Computed values

At the DFT-r2SCAN level, InZr2(PO4)3 (R-3c) shows a highest polar longitudinal frequency of 1219 cm-1. According to r²SCAN and r²SCAN+rVV10, W2MoSe4S2 (P3m1) has a highest polar longitudinal frequency of 425 cm-1. According to r²SCAN and HSE06, marcasite lithium superoxide (Pnnm) has a highest polar longitudinal frequency of 577 cm-1. At the DFT-r2SCAN level, RhSbS (P213) shows a highest polar longitudinal frequency of 345 cm-1. At the r²SCAN+U and HSE06 level, MnCrNbO6 (P42nm) shows a highest polar longitudinal frequency of 801 cm-1. According to r²SCAN and HSE06, inverse spinel CuGa2O4 (Imma) has a highest polar longitudinal frequency of 722 cm-1. According to DFT-r2SCAN, SrSiN₂ (P2₁/c) has a highest polar longitudinal frequency of 1087 cm-1. According to r²SCAN and PBEsol+U, ZnInCrS₄ (Imma) has a highest polar longitudinal frequency of 378 cm-1. According to r²SCAN and HSE06, RbEu(SO4)2 (C2/c) has a highest polar longitudinal frequency of 1230 cm-1. According to DFT-r2SCAN, BaLa₂Ti₃O₁₀ (Cmcm) has a highest polar longitudinal frequency of 880 cm-1. According to DFT-r2SCAN, Au2(Se2O5)(SeO3)2 (C2/c) has a highest polar longitudinal frequency of 914 cm-1. At the r²SCAN and r²SCAN+rVV10 level, TlC6OF5 (P-1) shows a highest polar longitudinal frequency of 1665 cm-1. At the DFT-r2SCAN level, BaGa2O4 (Ama2) shows a highest polar longitudinal frequency of 812 cm-1. At the r²SCAN and r²SCAN+rVV10 level, WMoSe4 (Cmm2) shows a highest polar longitudinal frequency of 343 cm-1. At the DFT-r2SCAN level, SrTeO3 (P21/c) shows a highest polar longitudinal frequency of 795 cm-1. At the DFT-r2SCAN level, Rb₂Sn₂O₃ (R3̄m) shows a highest polar longitudinal frequency of 730 cm-1. According to DFT-r2SCAN, La₂Pd₂O₇ (Fd3̄m) has a highest polar longitudinal frequency of 587 cm-1. According to DFT-r2SCAN, Rb2Cd(SeO3)2 (R-3m) has a highest polar longitudinal frequency of 814 cm-1. At the r²SCAN and HSE06 level, K3Gd(BH4)6 (P21/c) shows a highest polar longitudinal frequency of 2502 cm-1. At the DFT-r2SCAN level, RbY(SeO₃)Cl₂ (P1̄) shows a highest polar longitudinal frequency of 861 cm-1. At the r²SCAN+U and HSE06 level, TbNi(SO4)(OH)3 (P212121) shows a highest polar longitudinal frequency of 3800 cm-1. At the DFT-r2SCAN level, SrGe₂P₂ (P4₂mc) shows a highest polar longitudinal frequency of 380 cm-1. According to DFT-r2SCAN, delafossite LuAgO₂ (R3̄m) has a highest polar longitudinal frequency of 639 cm-1. At the r²SCAN and HSE06 level, Sr₂InRuO₆ (P2₁/c) shows a highest polar longitudinal frequency of 739 cm-1.